DFT results

formula & space group & method & result \\
\hline
FeRuSb2V2 & Pm & r2SCAN & PDOS(EF) of vanadium 3d orbitals per eV per atom of V 0.12; PDOS(EF) of iron 3d orbitals per eV per atom of Fe 0.12; PDOS(EF) of ruthenium 4d orbitals per eV per atom of Ru 0.019; PDOS(EF) of antimony 5s orbitals per eV per atom of Sb 0.001; PDOS(EF) of antimony 5p orbitals per eV per atom of Sb 0.012 \\
AlGa3Mg & Cmce & r2SCAN & PDOS(EF) of gallium 4s orbitals per eV per atom of Ga 0.085; PDOS(EF) of gallium 4p orbitals per eV per atom of Ga 0.30; PDOS(EF) of aluminum 3p orbitals per eV per atom of Al 0.18 \\
Y2FeAlC & P4/mmm & r2SCAN & PDOS(EF) of yttrium 4d orbitals per eV per atom of Y 0.48; PDOS(EF) of iron 3d orbitals per eV per atom of Fe 0.45; PDOS(EF) of aluminum 3p orbitals per eV per atom of Al 0.47; PDOS(EF) of carbon 2p orbitals per eV per atom of C 0.15 \\
WPd2Pt & P4mm & r2SCAN & PDOS(EF) of tungsten 5d orbitals per eV per atom of W 0.95; PDOS(EF) of palladium 4d orbitals per eV per atom of Pd 0.58; PDOS(EF) of platinum 5d orbitals per eV per atom of Pt 0.63 \\
Ag8Ga3 & C2/m & r2SCAN & PDOS(EF) of silver 4d orbitals per eV per atom of Ag 0.048; PDOS(EF) of gallium 4s orbitals per eV per atom of Ga 0.11; PDOS(EF) of gallium 4p orbitals per eV per atom of Ga 0.42 \\
Mg6Pd2Pt & P-3m1 & r2SCAN & PDOS(EF) of palladium 4d orbitals per eV per atom of Pd 0.15; PDOS(EF) of platinum 5d orbitals per eV per atom of Pt 0.20 \\
CoFeLaSi2 & I-4m2 & r2SCAN & PDOS(EF) of lanthanum 5d orbitals per eV per atom of La 0.85; PDOS(EF) of lanthanum 4f orbitals per eV per atom of La 0.077; PDOS(EF) of iron 3d orbitals per eV per atom of Fe 1.07; PDOS(EF) of cobalt 3d orbitals per eV per atom of Co 0.45; PDOS(EF) of silicon 3p orbitals per eV per atom of Si 0.24 \\
InSn & P4/mmm & r2SCAN & PDOS(EF) of indium 5s orbitals per eV per atom of In 0.14; PDOS(EF) of indium 5p orbitals per eV per atom of In 0.26; PDOS(EF) of tin 5s orbitals per eV per atom of Sn 0.082; PDOS(EF) of tin 5p orbitals per eV per atom of Sn 0.49 \\
Ca3Rh & Cmcm & r2SCAN+rVV10 & PDOS(EF) of calcium 3d orbitals per eV per atom of Ca 0.42; PDOS(EF) of rhodium 4d orbitals per eV per atom of Rh 0.28 \\
Ba2Bi6Pt & P-3m1 & r2SCAN+rVV10 & PDOS(EF) of barium 5d orbitals per eV per atom of Ba 0.58; PDOS(EF) of platinum 5d orbitals per eV per atom of Pt 0.41; PDOS(EF) of bismuth 6s orbitals per eV per atom of Bi 0.058; PDOS(EF) of bismuth 6p orbitals per eV per atom of Bi 0.66 \\
Hf3CN2 & Immm & r2SCAN & PDOS(EF) of hafnium 5d orbitals per eV per atom of Hf 0.38; PDOS(EF) of carbon 2p orbitals per eV per atom of C 0.096; PDOS(EF) of nitrogen 2p orbitals per eV per atom of N 0.098 \\
As2Ca2InRh5 & P4/mbm & r2SCAN & PDOS(EF) of calcium 3d orbitals per eV per atom of Ca 0.089; PDOS(EF) of rhodium 4d orbitals per eV per atom of Rh 0.35; PDOS(EF) of indium 5s orbitals per eV per atom of In 0.033; PDOS(EF) of indium 5p orbitals per eV per atom of In 0.21; PDOS(EF) of arsenic 4s orbitals per eV per atom of As 0.063; PDOS(EF) of arsenic 4p orbitals per eV per atom of As 0.19 \\